First-principles data

With r2SCAN, we obtain for La2Ni3RuSb4 [P-4m2] a N(EF) with SOC of 0.46 per eV per atom.
Calculations on MgIn4Bi [Cmcm] with r2SCAN yield a N(EF) with SOC of 0.49 per eV per atom.
Calculations on Ta2PtS6 [C2/m] with r2SCAN+rVV10 yield a N(EF) with SOC of 0.12 per eV per atom and a cohesive energy with SOC of 5.40 eV per atom.
With r2SCAN, we obtain for Cu2SnS3 (dicopper tin trisulfide) [Imm2] a N(EF) with SOC of 0.014 per eV per atom.